PN$_2$H (phospham) in P2$_1$2$_1$2$_1$, No. 19, (010) slab, top layer N, then H | DFT-r2SCAN | outward shift δz of outer N atoms with respect to mid-slab: -0.09 Å
N1 Sc1 Ti2(100) surface in Cmmm, No. 65, top layer N1 Sc1 Ti2, then N1 Sc1 Ti2 | DFT-r2SCAN | outward shift δz of outer Ti atoms with respect to mid-slab: -0.07 Å | outward shift δz of outer N atoms with respect to mid-slab: 0.10 Å | outward shift δz of outer Sc atoms with respect to mid-slab: -0.10 Å